Computed values

| Formula | Space group | Theory | Remark | Result |
|---|---|---|---|---|
| Pt₆InGe | P4/mmm, no. 123 | HSE06 hybrid DFT | - | cell volume 124.3 Å³; number of atoms in the cell 8 |
| SrScAs | P4/nmm, no. 129 | PET-OMAD-S (machine-learned potential) | doubtful: it relaxed to a cell whose proportions differ from the given one's by over 8% | cell volume 159.8 Å³; number of formula units Z 2 |
| YSc₄InN₆ | Amm2, no. 38 | MACE-MPA-0 (machine-learned potential) | - | cell volume 343.0 Å³; number of formula units Z 2; volume per atom 14.29 Å³ |
| Pb2ZrRuO6 | P4/mmm | DFT-LDA | - | cell volume (Z = 1) 128.5 Å³; volume per atom 12.85 Å³ |